Computed values

| formula | space group | system | method | result |
|---|---|---|---|---|
| ScPd3Au2 | Cmmm | - | DFT (r2SCAN) | formation enthalpy -0.65 eV per atom |
| MgZn3Se3Te | P3m1 | - | hybrid DFT (HSE06) | lowest Γ-point phonon frequency excluding acoustic modes (imaginary reported as negative) 40.39 cm⁻¹ |
| rhombohedral Nd(HCO2)3 | R3m, no. 160 | - | DFT (r2SCAN) | modulus of elasticity in shear 33.1 GPa; Young's modulus of elasticity 87.7 GPa; Poisson's ratio σ 0.33; ρ 3.51 g/cm³; incompressibility K 83.3 GPa; A^U 0.44 |
| rhombohedral RuLa2Ra4SbO12 | R-3m, no. 166 | - | DFT (r2SCAN) | size of the spin moment per ruthenium atom with spin-orbit interaction included 1.61 μB |
| Fm-3m InTe(100) on Fm-3m DyH2(110), fit 4 | - | - | r2SCAN+rVV10 | interface separation energy 1.38 J m⁻²; minimum interfacial distance 2.95 Å; work function difference (InTe minus DyH2) 2.68 eV |
| hexagonal In3IrY3Si2 | P-62m, no. 189 | - | DFT (r2SCAN) | position of the reflectivity dip 520 nm; reflectance at the dip 46 % |
| hexagonal Fe3BO3F3 | P63/m, no. 176 | - | r2SCAN+U | total magnetic moment per atom 0.00 μB per atom |
| tetragonal TiO2 | I41/amd, no. 141 | vacancy-assisted diffusion of substitutional carbon on oxygen sites, anatase, charge state 0 | hybrid DFT (HSE06) | Em along [0 1 0] 2.02 eV; highest transition state energy for dopant hopping 1.12 eV |